r²SCAN gives monoclinic Y2Fe17C2 [C2/m, No. 12] an energy above hull (E_hull) of 50 meV/atom, a cohesive energy of 4.93 eV atom⁻¹, a D(EF) of 0.47 per eV per atom, an unrenormalized Sommerfeld coefficient γ0 of 23.3 mJ/(mol K²) and a D_calc of 7.08 g cm⁻³. r²SCAN predicts that Ti2MnCu [P4/mmm] has an energy above hull (E_hull) of 71 meV/atom, a cohesive energy of 4.20 eV atom⁻¹, a D(EF) of 1.16 per eV per atom, an unrenormalized Sommerfeld coefficient γ0 of 10.92 mJ/(mol K²) and a D_calc of 6.18 g cm⁻³.